Crystal	Symmetry	Functional	Result
spinel Zr3N4	-	r2SCANh	volume of the conventional unit cell 758.8 Å³; number of atoms in the cell 56
YCuGa3	No. 119	r2SCAN	unit cell volume (Z = 2) 175.1 Å³